Compound & Symmetry & Method & Result \\
\hline
Al4InGaP4As2 & Cm & MACE-MPA-0 (machine-learned potential) & volume of the unit cell 538.9 Å³; number of formula units Z 2 \\
chromous orthosilicate & Fddd, No. 70 & DFT-PBE & unit cell volume (Z = 8) 632.8 Å³ \\